crystal; space group; functional; remark; result
FeCoSb₄; No. 10; PET-OMat-S (machine-learned potential); -; "unit cell volume 122.1 Å³; number of atoms in the cell 6; volume per atom 20.35 Å³"
Zn₅S₃SeTe; No. 160; GGA-PBEsol; -; "unit cell volume (hexagonal axes) 643.7 Å³; number of formula units Z 3"
ZrSb₂; No. 62; r2SCAN+rVV10; -; volume of the unit cell (Z = 4) 287.9 Å³
Zr₂VW; No. 166; GGA-PBEsol; -; "conventional cell volume (hexagonal axes, Z = 3) 217.6 Å³; volume per atom 18.14 Å³"
HfSnGe₄Si₂O₁₆; No. 12; MACE-MPA-0 (machine-learned potential); -; "unit-cell volume (48 atoms) 478.1 Å³; volume per atom 9.961 Å³"
BaBi; P63/mmc; GGA-PBEsol; -; "volume of the unit cell (Z = 2) 174.0 Å³; volume per atom 43.49 Å³"
Li₆Hf₂O₇; No. 15; PET-OMat-S (machine-learned potential); -; unit cell volume (60 atoms) 623.5 Å³
FeBC; No. 186; PET-OMat-S (machine-learned potential); -; cell volume (Z = 2) 46.65 Å³
K₂AgCuF₆; No. 12; r²SCAN; -; unit cell volume (20 atoms) 290.8 Å³
ordered CaIn₀.₂₅Ga₀.₇₅; No. 25; r²SCAN; -; "cell volume V 214.9 Å³; number of atoms in the cell 8; volume per atom 26.86 Å³"
ordered AlP₀.₅As₀.₅; No. 6; PET-OMat-S (machine-learned potential); -; "unit-cell volume 265.9 Å³; number of atoms in the cell 12; volume per atom 22.16 Å³"
L10 NiPt; P4/mmm; MACE-MPA-0 (machine-learned potential); -; cell volume V (2 atoms) 26.79 Å³
InSb; P4/nmm; r²SCAN; doubtful: it relaxed to a cell whose proportions differ from the given one's by over 8%; "cell volume V (Z = 2) 120.0 Å³; volume per atom 29.99 Å³"
Tl₂S; No. 194; HSE06+D3; -; "cell volume V 175.0 Å³; number of atoms in the cell 6"
Zr₃Te; No. 221; GGA-PBEsol; -; volume of the conventional unit cell (4 atoms) 84.34 Å³
MnOs6Ga; P-6m2; MACE-MPA-0 (machine-learned potential); -; "conventional cell volume 111.0 Å³; number of atoms in the cell 8"
Au₂Te₃Se; No. 2; r2SCAN+rVV10; -; "unit cell volume 304.3 Å³; number of formula units Z 2"
AgPd₃Hf₄Ti₈S₂₄; No. 162; r²SCAN; -; "unit cell volume (40 atoms) 779.2 Å³; volume per atom 19.48 Å³"
AgZnGaS₃; No. 8; optB88-vdW; -; "unit-cell volume (12 atoms) 262.5 Å³; volume per atom 21.88 Å³"
MoMnGe; No. 216; r²SCAN; -; "unit cell volume (Z = 4) 185.9 Å³; volume per atom 15.49 Å³"
NaPb3; Pm-3m; PET-OMAD-S (machine-learned potential); -; cell volume V (Z = 1) 114.3 Å³
Sn2SSe2Te; Imm2; MACE-MPA-0 (machine-learned potential); -; "cell volume V 684.2 Å³; number of formula units Z 4; volume per atom 28.51 Å³"
GaSc₃N₄; No. 187; GGA-PBEsol; -; "unit cell volume 101.4 Å³; number of formula units Z 1"
Cu₂SnO₃; No. 44; r²SCAN; -; "unit-cell volume (12 atoms) 155.5 Å³; volume per atom 12.96 Å³"